We ran DFT-r2SCAN on orthorhombic TaAlPt<sub>3</sub> in Cmcm and found that its lowest zone-center optical phonon frequency (negative if imaginary) is -28.62 cm-1. We ran DFT-r2SCAN on BaAg4Ge in Cmcm and found that its NN Ag–Ge separation is 2.59 Å and its NN Ba–Ag separation is 3.25 Å. We ran r2SCAN with HSE06 band edges on Mn at the Ga position (MnGa) in chalcopyrite Ga<sub>0.5</sub>Al<sub>0.5</sub>N and found that its number of unpaired electrons in the +2 charge state is 2, its number of unpaired electrons in the +1 charge state is 3, its number of unpaired electrons in the 0 charge state is 4 and its number of unpaired electrons in the -1 charge state is 5. We ran r2SCAN+rVV10 with HSE06 band edges on Sr at the Ag position (SrAg) in tetragonal K<sub>5</sub>AgO<sub>2</sub>S in P4/mmm and found that its spectral width of the emission at T = 300 K (h⁺ capture, initial q = 0) is 0.39 eV.